Simulation summary

Pb2NbTaY2 (#115) by DFT-r2SCAN => unit cell volume 146.9 Å³, number of formula units Z 1, volume per atom 24.48 Å³
Ce3NaBr8 (#166) by r2SCAN+U => unit cell volume (hexagonal axes) 1302 Å³, number of atoms in the cell 36
ZnLiBa4 (#123) by optPBE-vdW => unit-cell volume 272.2 Å³, number of atoms in the cell 6, volume per atom 45.37 Å³
ZnBaBO3F (#174) by SevenNet-l3i5 (machine-learned potential) => unit-cell volume 99.54 Å³, number of atoms in the cell 7
4H-ZnS (P63mc) by Stillinger-Weber (force field) => volume of the conventional unit cell 157.9 Å³, number of formula units Z 4
CaScO2Cl (C2/m) by DFT-HSE06 => volume of the conventional unit cell (20 atoms) 350.2 Å³
SnAgLi2 (#216) by MACE-MPA-0 (machine-learned potential) => volume of the conventional unit cell 284.7 Å³, number of atoms in the cell 16
TiSrO3 (#99) by DFT-PBEsol => cell volume (Z = 1) 59.20 Å³
hexagonal-diamond Ge (P63/mmc) by DFT-PBEsol => cell volume 91.81 Å³, number of atoms in the cell 4
C16H22Br6F2As2Sn (P-1) by SevenNet-l3i5+D3(BJ) (machine-learned potential) => cell volume V (Z = 1) 646.7 Å³, volume per atom 13.20 Å³
LiMn2FeTe4 (I-42m) by r2SCAN+rVV10 => volume of the conventional unit cell 474.2 Å³, number of formula units Z 2
GaNi2Sc3 (#123) by DFT-r2SCAN => unit cell volume 99.71 Å³, number of formula units Z 1
Hf4CN3 (#221) by DFT-r2SCAN => unit cell volume (8 atoms) 94.40 Å³, volume per atom 11.80 Å³
CrInF4 (#215) by DFT (LDA) => unit-cell volume 114.7 Å³, number of formula units Z 1
CaAg2GeBr6 (C2/c) by r2SCAN+rVV10 => cell volume 1167 Å³, number of atoms in the cell 40
BaCdIn3 (I4mm) by HSEsol => unit cell volume (Z = 2) 282.6 Å³, volume per atom 28.26 Å³
CdPbSeTe (#156) by PET-OMAD-S (machine-learned potential) => unit-cell volume (4 atoms) 141.8 Å³, volume per atom 35.44 Å³
Sc2TeS (#160) by DFT-r2SCAN => unit cell volume (hexagonal axes) 254.5 Å³, number of formula units Z 3, volume per atom 21.20 Å³
In2PSb (#160) by SevenNet-0 (machine-learned potential) => volume of the conventional unit cell (hexagonal axes) 376.6 Å³, number of formula units Z 3
ZrGeO4 (#115) by DFT-PBE => unit cell volume (6 atoms) 66.16 Å³
AlAuLu (#216) by DFT-PBEsol => conventional cell volume 266.3 Å³, number of atoms in the cell 12, volume per atom 22.19 Å³
Cd3HgS4 (Amm2) by DFT-PBEsol => unit cell volume (16 atoms) 397.8 Å³
ZnSn2 (Fm-3m) by DFT-r2SCAN => volume of the conventional unit cell 299.0 Å³, number of formula units Z 4, volume per atom 24.92 Å³
Hf3Te2 (#139) by rVV10 => cell volume V 256.7 Å³, number of atoms in the cell 10, volume per atom 25.67 Å³